| Compound | Symmetry | Theory | B0 [GPa] |
|---|---|---|---|
| tetragonal PtV8 | I4/mmm, No. 139 | DFT-r2SCAN | 213 |
| orthorhombic Ga2ZnAu3 | Pmmn, No. 59 | DFT-r2SCAN | 101 |
| trigonal CaBa2O3 | P-3m1, No. 164 | DFT-r2SCAN | 84 |
| orthorhombic Sn3PtLa4 | Pmm2, No. 25 | DFT-r2SCAN | 61 |
| tetragonal PtMgBa | P4/nmm, No. 129 | DFT-r2SCAN | 33 |
| rhombohedral YEu | R3m, No. 160 | DFT-r2SCAN | 26 |
| monoclinic Ga2In2STeSe2 | Pm, No. 6 | rVV10 | 26 |
| rhombohedral AlFe3Y2 | R-3m, No. 166 | DFT-r2SCAN | 85 |
| Mg10Mn3O16 | C2/m | r²SCAN+U | 142 |
| rhombohedral Pd2BaSb | R-3m, No. 166 | DFT-PBEsol | 62 |
| Li2ZnGeS4 | Pc | DFT-r2SCAN | 45 |
| tetragonal LuB4 | P4/mbm, No. 127 | DFT-r2SCAN | 187 |
| ye'elimite (Ca4Al6O16S) | I-43m, No. 217 | DFT-r2SCAN | 94 |
| cubic BiPdGd | F-43m, No. 216 | DFT-r2SCAN | 84 |
| monoclinic GaFeLa | C2/m, No. 12 | DFT-r2SCAN | 56 |
| rhombohedral Co3FeMnSc | R3m, No. 160 | DFT-PBEsol | 152 |
| monoclinic BaGe2O5 | C2/c, No. 15 | DFT-r2SCAN | 46 |
| orthorhombic MnMg3O4 | Cmmm, No. 65 | DFT-HSE06 | 165 |
| trigonal V2ScSr3O9 | P-3m1, No. 164 | r²SCAN+U | 175 |
| monoclinic IrSnSe4 | C2/m, No. 12 | r²SCAN+rVV10 | 49 |
| SrSiF6 | R-3 | DFT-r2SCAN | 14 |
| cubic Mn3HfN | Pm-3m, No. 221 | DFT-r2SCAN | 147 |
| skutterudite Sn3Ir2Te3 | R-3 | r²SCAN+rVV10 | 98 |
| rhombohedral SnNa2GeCl6 | R3, No. 146 | PET-MAD-S 1.6 (machine-learned potential) | 7 |